F6GeSr (space group R-3, no. 148), p-type conduction by r2SCAN + SOC (remark: The holes are so heavy that they may hop rather than move in bands, which the calculation assumes) => Seebeck coefficient S at room temperature and doping concentration 1e+18 cm⁻³ 839 uV/K, Seebeck coefficient S at room temperature and doping concentration 1e+19 cm⁻³ 640 uV/K, Seebeck coefficient S at room temperature and doping concentration 1e+20 cm⁻³ 442 uV/K, Seebeck coefficient S at room temperature and doping concentration 1e+21 cm⁻³ 245 uV/K